Simulation summary

## Sc$_7$BCl$_{12}$ (No. 146)
r2SCAN results
C$_v$(50 K): 102 J/(mol K)
C$_v$(100 K): 266 J/(mol K)
C$_v$(200 K): 408 J/(mol K)
C$_v$(298 K): 454 J/(mol K)
C$_v$(600 K): 486 J/(mol K)
C$_v$(1000 K): 494 J/(mol K)

## Ca$_3$BiO$_3$Cl$_3$ (No. 62)
r2SCAN results
C$_v$(50 K): 62 J/(mol K)
C$_v$(100 K): 129 J/(mol K)
C$_v$(200 K): 194 J/(mol K)
C$_v$(298 K): 219 J/(mol K)
C$_v$(600 K): 241 J/(mol K)
C$_v$(1000 K): 246 J/(mol K)

## ordered Ba$_{0.5}$Sr$_{1.5}$Ge (No. 26)
r2SCAN results
C$_v$(50 K): 41.7 J/(mol K)
C$_v$(100 K): 63.0 J/(mol K)
C$_v$(200 K): 71.7 J/(mol K)
C$_v$(298 K): 73.2 J/(mol K)
C$_v$(600 K): 74.4 J/(mol K)
C$_v$(1000 K): 74.7 J/(mol K)

## Sr$_2$Cu$_2$TeO$_6$Br$_2$ (No. 14)
r2SCAN results
C$_v$(50 K): 75 J/(mol K)
C$_v$(100 K): 146 J/(mol K)
C$_v$(200 K): 225 J/(mol K)
C$_v$(298 K): 265 J/(mol K)
C$_v$(600 K): 307 J/(mol K)
C$_v$(1000 K): 317 J/(mol K)